{"compound": "Na2BiAcF8", "space_group": "Pmmm", "method": "DFT-r2SCAN", "mean Bader basin volume V_Bader of Na [Å^3]": 8.6, "mean Bader basin volume V_Bader of Bi [Å^3]": 16.6, "mean Bader basin volume V_Bader of Ac [Å^3]": 21.0, "mean Bader basin volume V_Bader of F [Å^3]": 15.7}
{"compound": "ordered Mg0.5Zn0.5WO4", "space_group": "P2, no. 3", "method": "PET-OMAD-S (machine-learned potential)", "mixing enthalpy with respect to P2/c ZnWO4 and P2/c MgWO4 [meV/atom]": -0.327}
{"compound": "(110) NbCoRuZn surface", "space_group": "F-43m, no. 216", "system": "outermost layer NbCoRuZn, subsurface NbCoRuZn", "method": "DFT-r2SCAN", "work function Φ [eV]": 4.57}
{"compound": "BaLa2Ni4Ga2", "space_group": "C2/m, no. 12", "method": "DFT-r2SCAN", "optical reflectivity R at 450 nm [%]": 52, "optical reflectivity R at 550 nm [%]": 51, "optical reflectivity R at 633 nm [%]": 54, "optical reflectivity R at 650 nm [%]": 55}
{"compound": "Hf3ZrZnGa11", "space_group": "P4mm", "method": "DFT-r2SCAN", "real part of the relative permittivity at 633 nm": 11, "ε″(633 nm)": 36}
{"compound": "CaAu4Al8Si", "space_group": "P4mm", "method": "DFT-r2SCAN", "plasma energy [eV]": 4.73, "vF,rms [×10⁵ m/s]": 7.57, "λ × ρ0 [×10⁻¹⁶ Ω m²]": 17.7, "minimum unscreened plasma frequency [eV]": 3.02, "maximum Drude plasma frequency [eV]": 5.39, "resistivity scaling figure of merit ρλ for the best axis [×10⁻¹⁶ Ω m²]": 14.1}
{"compound": "silver indium telluride", "space_group": "P-4m2, no. 115", "method": "r²SCAN+rVV10", "E(VB) − E(VB−1) [eV]": 0.00}
{"compound": "MoIr2Cu", "space_group": "P4/mmm, no. 123", "method": "PBEsol+SOC", "DOS near EF (about ±0.2 eV) [states/eV per atom]": 0.891, "mean carrier speed at the Fermi energy [10⁵ m/s]": 4.646}
{"compound": "Sc3CSb", "space_group": "Pm-3m, no. 221", "method": "DFT-r2SCAN", "bulk modulus [GPa]": 107}
{"compound": "copper cobalt tin selenide", "space_group": "I-4, no. 82", "method": "DFT-r2SCAN", "ab-plane effective electron mass [m_0]": 0.35, "effective electron mass in the c direction [m_0]": 0.49}
{"compound": "ZnMnO(AsO4)", "space_group": "Pnma, no. 62", "method": "DFT-HSE06", "magnitude of the largest Mn magnetic moment within atomic spheres [μB]": 3.36}
{"compound": "MgV2(PO4)2", "space_group": "C2/c, no. 15", "method": "r²SCAN+U", "mean Bader basin volume V_Bader of Mg [Å^3]": 5.2, "mean Bader basin volume V_Bader of V [Å^3]": 10.9, "mean Bader basin volume V_Bader of P [Å^3]": 2.7, "mean Bader basin volume V_Bader of O [Å^3]": 14.3}